Q: What does r2SCAN, of the electrons alone, at long wavelengths give for Hg$_{2}$Zn$_{3}$(CN)$_{4}$Cl$_{2}$ [C222]?
A: The double refraction is 0.038 and the RI is 1.549.